Bi<sub>2</sub>Ti<sub>4</sub>O<sub>11</sub> (bismuth titanium oxide) (space group C2/m) was studied in r2SCAN, where its crystallographic density D<sub>x</sub> equals 6.29 g/cm3, its formation energy ΔE<sub>cp</sub> relative to the most competing phases equals -2 meV per atom and its cohesive energy per atom equals 5.96 eV per atom. Experiment gives Bi2Ti4O11 (C2/c) a density of 6.1 g/cm³ (single crystal, pycnometric). Within PBEsol, Ga1 Ge1 H1 Sr1 (space group P3m1) (+1% biaxial strain in the (0001) plane) is found to have a transverse sound velocity v<sub>t</sub> of the polycrystalline aggregate of 2.842 km/s and a Debye characteristic temperature from elastic data of 350.3 K. ordered Cs<sub>1.5</sub>Rb<sub>0.5</sub>O (space group P-3m1) was studied in r²SCAN+rVV10, where its shear modulus μ equals 5 GPa and its modulus of elasticity equals 12 GPa. Within r2SCAN, K<sub>2</sub>Zr<sub>2</sub>O<sub>5</sub> (potassium zirconium oxide) (space group C2/c) is found to have a crystallographic density D<sub>x</sub> of 4.08 g/cm3, a formation energy ΔE<sub>cp</sub> relative to the most competing phases of 20 meV per atom and a cohesive energy per atom of 6.09 eV per atom. As measured, K2Zr2O5 (β, Pnna) has a density of 4.08 g/cm³ (single crystal, X-ray density). the Ra-Pt-Ga compound Ra<sub>2</sub>PtGa (space group R3m) was studied in r2SCAN, where its largest site-resolved magnetic moment equals 0.03 μB, its saturation magnetic polarisation J<sub>s</sub> equals 0.03 T and its magnitude of the spin polarization at the Fermi level equals 15 %. Within r2SCAN, PtCu (space group P-6m2) (on the lattice of AlCu) (remark: doubtful) is found to have a D(E) averaged from about 0.2 eV below to about 0.2 eV above E<sub>F</sub> of 0.416 states/eV per atom. hcp Y (space group P6<sub>3</sub>/mmc) (at 1 GPa) was studied in SCAN, where its D(E) averaged from about 0.2 eV below to about 0.2 eV above E<sub>F</sub> equals 1.851 states/eV per atom and its avg. Fermi velocity v<sub>F</sub> equals 2.791 10⁵ m/s. cristobalite-type BAsO<sub>4</sub> was studied in r2SCAN, where its total (electronic + ionic) dielectric constant equals 5.4. Within PBEsol, ordered W<sub>0.8</sub>Mo<sub>0.2</sub>N (space group P-6m2) (-0.8% biaxial strain in the (0001) plane) is found to have a perpendicular strain ε<sub>⊥</sub> along the (0001) normal of 0.581 %. Ag1 I6 Rb2 Rh1 (space group I4/m, no. 87) (without spin polarization) was studied in r²SCAN+rVV10, where its crystallographic density D<sub>x</sub> equals 5.34 g/cm3 and its cohesive energy per atom equals 2.78 eV per atom. K<sub>2</sub>W<sub>3</sub>O<sub>9</sub> (potassium tungsten oxide) (space group P4/mmm) was studied in r2SCAN, where its crystallographic density D<sub>x</sub> equals 7.31 g/cm3, its cohesive energy per atom equals 6.00 eV per atom and its total DOS at the Fermi energy equals 0.16 per eV per atom. Within r²SCAN+rVV10, BaPdAs2 (space group Pmma) is found to have an E<sub>f</sub> of -0.87 eV per atom.